CsMgF3 (Pm-3m) was studied in r2SCAN meta-GGA, where its cell volume (5 atoms) equals 73.75 Å³.